Calculated properties

Ba₂YS₃ (P3̄m1) was studied in r2SCAN+rVV10, where its ħω_p equals 3.11 eV, its rms electron group velocity at EF equals 6.08 ×10⁵ m/s, its electrical resistivity times electron MFP equals 31.6 ×10⁻¹⁶ Ω m², its lowest Drude plasma frequency equals 1.87 eV, its ħω_p (max) equals 3.57 eV and its ρλ along the most favorable axis equals 24.4 ×10⁻¹⁶ Ω m². Within r2SCAN, Zr5FeRh2 (Pbam) is found to have a ħω_p of 2.18 eV, an rms electron group velocity at EF of 2.29 ×10⁵ m/s, an electrical resistivity times electron MFP of 26.1 ×10⁻¹⁶ Ω m², a lowest Drude plasma frequency of 1.87 eV, a ħω_p (max) of 2.48 eV and a ρλ along the most favorable axis of 21.2 ×10⁻¹⁶ Ω m². SrNi₂Sn₂ (C2/m) was studied in r2SCAN, where its ħω_p equals 4.28 eV, its rms electron group velocity at EF equals 5.32 ×10⁵ m/s, its electrical resistivity times electron MFP equals 15.4 ×10⁻¹⁶ Ω m², its lowest Drude plasma frequency equals 4.07 eV, its ħω_p (max) equals 4.42 eV and its ρλ along the most favorable axis equals 13.7 ×10⁻¹⁶ Ω m². Sm₂MgGe₂ (P4/mbm) was studied in r2SCAN, where its ħω_p equals 2.48 eV, its rms electron group velocity at EF equals 4.38 ×10⁵ m/s, its electrical resistivity times electron MFP equals 36.8 ×10⁻¹⁶ Ω m², its lowest Drude plasma frequency equals 2.17 eV, its ħω_p (max) equals 2.99 eV and its ρλ along the most favorable axis equals 25.1 ×10⁻¹⁶ Ω m². Pd₈InTe₂ (C2/m) was studied in r2SCAN, where its ħω_p equals 3.91 eV, its rms electron group velocity at EF equals 5.19 ×10⁵ m/s, its electrical resistivity times electron MFP equals 18.3 ×10⁻¹⁶ Ω m², its lowest Drude plasma frequency equals 2.69 eV, its ħω_p (max) equals 5.10 eV and its ρλ along the most favorable axis equals 11.4 ×10⁻¹⁶ Ω m². Within r2SCAN+U, Bi₂Co₂O₇ (Fd3̄m) is found to have a ħω_p of 0.45 eV, an rms electron group velocity at EF of 0.90 ×10⁵ m/s, an electrical resistivity times electron MFP of 322 ×10⁻¹⁶ Ω m² and a transport spin polarization of -87 %. PdSnTe (Pca2₁) was studied in r2SCAN, where its ħω_p equals 1.61 eV, its rms electron group velocity at EF equals 3.66 ×10⁵ m/s, its electrical resistivity times electron MFP equals 75.4 ×10⁻¹⁶ Ω m², its lowest Drude plasma frequency equals 1.45 eV, its ħω_p (max) equals 1.72 eV and its ρλ along the most favorable axis equals 66.6 ×10⁻¹⁶ Ω m². Cu₃Mn₃Se₈ (R3̄m) was studied in r2SCAN, where its ħω_p equals 2.74 eV, its rms electron group velocity at EF equals 3.07 ×10⁵ m/s, its electrical resistivity times electron MFP equals 22.2 ×10⁻¹⁶ Ω m², its lowest Drude plasma frequency equals 2.71 eV, its ħω_p (max) equals 2.75 eV and its ρλ along the most favorable axis equals 21.5 ×10⁻¹⁶ Ω m². Within r2SCAN, MgZr5In6 (C2/m) is found to have a ħω_p of 2.81 eV, an rms electron group velocity at EF of 3.64 ×10⁵ m/s, an electrical resistivity times electron MFP of 25.1 ×10⁻¹⁶ Ω m², a lowest Drude plasma frequency of 2.25 eV, a ħω_p (max) of 3.29 eV and a ρλ along the most favorable axis of 19.8 ×10⁻¹⁶ Ω m². Within r2SCAN, Nb6MnRh (I4/mmm) is found to have a ħω_p of 3.73 eV, an rms electron group velocity at EF of 3.90 ×10⁵ m/s, an electrical resistivity times electron MFP of 15.3 ×10⁻¹⁶ Ω m², a lowest Drude plasma frequency of 2.69 eV, a ħω_p (max) of 4.15 eV and a ρλ along the most favorable axis of 12.6 ×10⁻¹⁶ Ω m². Within r2SCAN, SrMg₉Ga₂ (I4₁/amd) is found to have a ħω_p of 3.29 eV, an rms electron group velocity at EF of 4.38 ×10⁵ m/s, an electrical resistivity times electron MFP of 21.8 ×10⁻¹⁶ Ω m², a lowest Drude plasma frequency of 3.08 eV, a ħω_p (max) of 3.68 eV and a ρλ along the most favorable axis of 18.5 ×10⁻¹⁶ Ω m². Ti₄VAu₃ (P4/mmm) was studied in r2SCAN, where its ħω_p equals 3.80 eV, its rms electron group velocity at EF equals 3.08 ×10⁵ m/s, its electrical resistivity times electron MFP equals 12.2 ×10⁻¹⁶ Ω m², its lowest Drude plasma frequency equals 2.36 eV, its ħω_p (max) equals 4.34 eV and its ρλ along the most favorable axis equals 9.63 ×10⁻¹⁶ Ω m². Within r2SCAN, Zr₆IrPt (I4/mmm) is found to have a ħω_p of 4.04 eV, an rms electron group velocity at EF of 4.05 ×10⁵ m/s, an electrical resistivity times electron MFP of 12.9 ×10⁻¹⁶ Ω m², a lowest Drude plasma frequency of 3.69 eV, a ħω_p (max) of 4.21 eV and a ρλ along the most favorable axis of 12.0 ×10⁻¹⁶ Ω m². Ru₅RhAl₆ (Cmmm) was studied in r2SCAN, where its ħω_p equals 6.41 eV, its rms electron group velocity at EF equals 5.49 ×10⁵ m/s, its electrical resistivity times electron MFP equals 7.51 ×10⁻¹⁶ Ω m², its lowest Drude plasma frequency equals 6.00 eV, its ħω_p (max) equals 6.67 eV and its ρλ along the most favorable axis equals 6.69 ×10⁻¹⁶ Ω m². Within r2SCAN, Mg₂CuZn₃ (P6₃/mmc) is found to have a ħω_p of 6.23 eV, an rms electron group velocity at EF of 8.76 ×10⁵ m/s, an electrical resistivity times electron MFP of 12.1 ×10⁻¹⁶ Ω m², a lowest Drude plasma frequency of 5.74 eV, a ħω_p (max) of 7.09 eV and a ρλ along the most favorable axis of 9.71 ×10⁻¹⁶ Ω m². Within r2SCAN, YAg₆Ga₂ (P4/mmm) is found to have a ħω_p of 5.59 eV, an rms electron group velocity at EF of 7.51 ×10⁵ m/s, an electrical resistivity times electron MFP of 12.4 ×10⁻¹⁶ Ω m², a lowest Drude plasma frequency of 5.54 eV, a ħω_p (max) of 5.69 eV and a ρλ along the most favorable axis of 12.2 ×10⁻¹⁶ Ω m². Pt₁₂Zn₃Ga (P4/mmm) was studied in r2SCAN, where its ħω_p equals 5.10 eV, its rms electron group velocity at EF equals 4.26 ×10⁵ m/s, its electrical resistivity times electron MFP equals 8.85 ×10⁻¹⁶ Ω m², its lowest Drude plasma frequency equals 4.36 eV, its ħω_p (max) equals 5.43 eV and its ρλ along the most favorable axis equals 7.92 ×10⁻¹⁶ Ω m². Within r2SCAN, Ca₂Au₃ZnSi₄ (P4̄m2) is found to have a ħω_p of 4.54 eV, an rms electron group velocity at EF of 7.63 ×10⁵ m/s, an electrical resistivity times electron MFP of 19.2 ×10⁻¹⁶ Ω m², a lowest Drude plasma frequency of 3.40 eV, a ħω_p (max) of 5.02 eV and a ρλ along the most favorable axis of 16.4 ×10⁻¹⁶ Ω m². Within r2SCAN+rVV10, Y6BiAs3P2 (C2/m) is found to have a ħω_p of 1.81 eV, an rms electron group velocity at EF of 5.51 ×10⁵ m/s, an electrical resistivity times electron MFP of 86.6 ×10⁻¹⁶ Ω m², a lowest Drude plasma frequency of 1.70 eV, a ħω_p (max) of 1.94 eV and a ρλ along the most favorable axis of 76.2 ×10⁻¹⁶ Ω m². HfZrAgAu (P4mm) was studied in r2SCAN, where its ħω_p equals 4.23 eV, its rms electron group velocity at EF equals 5.11 ×10⁵ m/s, its electrical resistivity times electron MFP equals 14.7 ×10⁻¹⁶ Ω m², its lowest Drude plasma frequency equals 3.86 eV, its ħω_p (max) equals 4.41 eV and its ρλ along the most favorable axis equals 13.4 ×10⁻¹⁶ Ω m². Within r2SCAN, Ti₅Ir₄Zn (P4/mmm) is found to have a ħω_p of 4.80 eV, an rms electron group velocity at EF of 3.65 ×10⁵ m/s, an electrical resistivity times electron MFP of 8.45 ×10⁻¹⁶ Ω m², a lowest Drude plasma frequency of 2.66 eV, a ħω_p (max) of 5.57 eV and a ρλ along the most favorable axis of 6.35 ×10⁻¹⁶ Ω m². Ta₂CTe₂ (R3̄m) was studied in r2SCAN+rVV10, where its ħω_p equals 2.54 eV, its rms electron group velocity at EF equals 4.79 ×10⁵ m/s, its electrical resistivity times electron MFP equals 40.5 ×10⁻¹⁶ Ω m², its lowest Drude plasma frequency equals 0.75 eV, its ħω_p (max) equals 3.06 eV and its ρλ along the most favorable axis equals 27.9 ×10⁻¹⁶ Ω m². Within r2SCAN, Ba2NiAu (Amm2) is found to have a ħω_p of 3.31 eV, an rms electron group velocity at EF of 4.39 ×10⁵ m/s, an electrical resistivity times electron MFP of 21.4 ×10⁻¹⁶ Ω m², a lowest Drude plasma frequency of 2.42 eV, a ħω_p (max) of 4.07 eV and a ρλ along the most favorable axis of 15.4 ×10⁻¹⁶ Ω m². Within r2SCAN, Mn₂CrSi (Fm3̄m) is found to have a ħω_p of 3.88 eV, an rms electron group velocity at EF of 2.83 ×10⁵ m/s, an electrical resistivity times electron MFP of 11.3 ×10⁻¹⁶ Ω m² and a transport spin polarization of 0.0 %. Ta6Mo5Co (Immm) was studied in r2SCAN, where its ħω_p equals 4.45 eV, its rms electron group velocity at EF equals 4.80 ×10⁵ m/s, its electrical resistivity times electron MFP equals 13.1 ×10⁻¹⁶ Ω m², its lowest Drude plasma frequency equals 3.92 eV, its ħω_p (max) equals 4.97 eV and its ρλ along the most favorable axis equals 10.8 ×10⁻¹⁶ Ω m². Within r2SCAN+rVV10, SnTeSe (Pmn2₁) is found to have a ħω_p of 1.22 eV, an rms electron group velocity at EF of 3.89 ×10⁵ m/s, an electrical resistivity times electron MFP of 136 ×10⁻¹⁶ Ω m², a lowest Drude plasma frequency of 1.01 eV, a ħω_p (max) of 1.55 eV and a ρλ along the most favorable axis of 82.7 ×10⁻¹⁶ Ω m². Within r2SCAN+rVV10, Y₆BiAs₂Se₃ (C2/m) is found to have a ħω_p of 3.59 eV, an rms electron group velocity at EF of 6.10 ×10⁵ m/s, an electrical resistivity times electron MFP of 24.5 ×10⁻¹⁶ Ω m², a lowest Drude plasma frequency of 2.93 eV, a ħω_p (max) of 4.08 eV and a ρλ along the most favorable axis of 19.4 ×10⁻¹⁶ Ω m². Within r2SCAN, ZrAg2Zn3 (P4/mmm) is found to have a ħω_p of 5.63 eV, an rms electron group velocity at EF of 7.22 ×10⁵ m/s, an electrical resistivity times electron MFP of 11.8 ×10⁻¹⁶ Ω m², a lowest Drude plasma frequency of 4.30 eV, a ħω_p (max) of 6.19 eV and a ρλ along the most favorable axis of 9.56 ×10⁻¹⁶ Ω m². Within r2SCAN, Mg2Cu2AgZn5 (P4/mbm) is found to have a ħω_p of 5.94 eV, an rms electron group velocity at EF of 8.23 ×10⁵ m/s, an electrical resistivity times electron MFP of 12.7 ×10⁻¹⁶ Ω m², a lowest Drude plasma frequency of 5.55 eV, a ħω_p (max) of 6.66 eV and a ρλ along the most favorable axis of 10.7 ×10⁻¹⁶ Ω m². Within r2SCAN, LuIrSn (P-62m) is found to have a ħω_p of 3.62 eV, an rms electron group velocity at EF of 4.21 ×10⁵ m/s, an electrical resistivity times electron MFP of 17.9 ×10⁻¹⁶ Ω m², a lowest Drude plasma frequency of 3.01 eV, a ħω_p (max) of 4.61 eV and a ρλ along the most favorable axis of 10.9 ×10⁻¹⁶ Ω m². Zr₃NiP₂ (Pnma) was studied in r2SCAN, where its ħω_p equals 2.71 eV, its rms electron group velocity at EF equals 2.95 ×10⁵ m/s, its electrical resistivity times electron MFP equals 21.2 ×10⁻¹⁶ Ω m², its lowest Drude plasma frequency equals 1.84 eV, its ħω_p (max) equals 3.43 eV and its ρλ along the most favorable axis equals 13.6 ×10⁻¹⁶ Ω m². Ni₂MnIn (Fm3̄m) was studied in r2SCAN, where its ħω_p equals 6.69 eV, its rms electron group velocity at EF equals 5.28 ×10⁵ m/s, its electrical resistivity times electron MFP equals 7.48 ×10⁻¹⁶ Ω m² and its transport spin polarization equals 58 %.